First-principles data

hybrid DFT (HSE06) predicts that PbCdGe2Cl8 in #2 has a computed min. direct gap of 3.92 eV, a computed energy gap including spin-orbit interaction of 3.64 eV and a computed minimum direct band gap with spin-orbit coupling of 3.73 eV. HSE06 with spin–orbit coupling predicts that n-type conduction in Sn2Sb2Te5 in #164 has a S (900 K, doping 1e+18 cm⁻³) of 121 μV K⁻¹ and a S (900 K, doping 1e+20 cm⁻³) of -166 μV K⁻¹. r²SCAN+rVV10 with HSE06 band edges gives cubic VN (100) deposited on rock-salt NiO (100) (remark: this method failed a lab check: a barrier's change between two metals on one substrate) a barrier height ΦBn of 1.58 eV and a barrier height ΦBp of 3.05 eV. r²SCAN+U predicts that Ca2TaWO6 in #11 has an energy offset ΔE to the next same-spin valence band of 0.00 eV. DFT (r2SCAN) gives NaEuHfNbO6 in #216 a ΔE_hull of 29 meV/atom, an E_coh per atom of 6.46 eV per atom, a density ρ of 6.85 g/cm³ and a ΔEf with SOC of -3.153 eV per atom. r²SCAN+rVV10 gives orthorhombic PtGe (001) deposited on L12 ScRh3 (110) a work of separation of 3.52 J/m², a minimum interfacial distance of 2.46 angstrom and a ΔΦ (PtGe relative to ScRh3) of 0.40 eV. PET-OMat-S (machine-learned potential) gives HfWV2C4 in #12 a K0 of 262 GPa. r²SCAN+rVV10 shifted to the HSE06 gap gives C15H12N2O4S in #2 a computed excess of the optical onset over the energy gap of 0.02 eV, a direct optical absorption onset E_onset at 10 μm⁻¹ of 2.41 eV, a direct contribution to the absorption coefficient at 589 nm of 0.00 per μm and a maximum theoretical PV efficiency for a 0.5-micrometer-thick absorber (direct absorption only) of 12.7 %.